Calculated properties

compound  symmetry  method  result
Pt₆Pd₂Fe  P4₂/mnm  r2SCAN  density of states at the Fermi energy 0.84 per eV per atom
AlNbZr₂  P4/mmm  r2SCAN  CIELAB lightness L* 77; a* value 1; b* coordinate in CIELAB colour space -6; metric chroma C*_ab 6
RhSi₄O₈N₂Br  P2₁/m  r2SCAN+rVV10  ΔE_f -2.25 eV per atom
rhombohedral NaHoS₂(0001)/cubic Mg₂Si(111) interface  -  r2SCAN+rVV10  work of separation 0.51 J/m²; shortest nearest-neighbor distance across the interface 2.75 Å; dipole potential step across the interface -2.15 eV